Calculated properties

Formula & Symmetry & Theory & Unit cell volume (hexagonal axes) [Å³] & Number of atoms in the cell \\
\hline
Ga$_2$CaN$_2$ & #166 & DFT-r2SCAN & 198.2 & 15 \\